Computed values

Compound  Symmetry  Theory  ΔE_f [eV atom⁻¹]
Nb2CuAl5  P4/mmm  DFT-r2SCAN  -0.3
Cu2In2SiS6  Cc  DFT-r2SCAN  -0.6
SrY3Rh8  R3m  DFT-r2SCAN  -0.6
Pd4As3Se5  R3  DFT-r2SCAN  -0.4